Q: What does r²SCAN give for KAc(CN2)2 [No. 97]?
A: The distance to the next valence band is 0.10 eV.

Task: estimate the r²SCAN+rVV10 result for Rb3La2BiSe6 [No. 12].
Answer: distance to the next valence band 0.03 eV

Q: What does r²SCAN give for Rb2KZrOF5 [No. 107]?
A: The distance to the next valence band is 0.00 eV.

Q: What does r²SCAN+rVV10 give for Sr3Ca3TiS8 [No. 166]?
A: The distance to the next valence band is 0.00 eV.

Task: estimate the r²SCAN+rVV10 result for C15H15MnN4O5 [No. 2].
Answer: distance to the next valence band 0.00 eV

Task: estimate the r²SCAN+rVV10 result for La2AgScTe5 [Cmc21].
Answer: distance to the next valence band 0.38 eV

Task: estimate the r²SCAN+rVV10 result for SbClF8 [P-1].
Answer: distance to the next valence band 0.00 eV

Q: What does r²SCAN give for AgZnAlF6 [No. 163]?
A: The distance to the next valence band is 0.00 eV.

Q: What does r²SCAN give for CsTb(CO3)2 [No. 15]?
A: The distance to the next valence band is 0.14 eV.

Task: estimate the r²SCAN result for MgVAsO6 [No. 163].
Answer: distance to the next valence band 0.01 eV

Q: What does r²SCAN+rVV10 give for Rb6AuH3Cl2 [C2/m]?
A: The distance to the next valence band is 0.00 eV.

Task: estimate the r²SCAN+rVV10 result for C22H20N6O10Zn [No. 2].
Answer: distance to the next valence band 0.67 eV

Task: estimate the r²SCAN result for K2HoWO4(PO4) [No. 73].
Answer: distance to the next valence band 0.00 eV

Q: What does r²SCAN+rVV10 give for Ba3DyInS6 [No. 167]?
A: The distance to the next valence band is 0.00 eV.

Q: What does r²SCAN+rVV10 give for C9H7CrNO3 [No. 2]?
A: The distance to the next valence band is 0.04 eV.

Task: estimate the r²SCAN result for AuAsP2O8 [No. 12].
Answer: distance to the next valence band 0.09 eV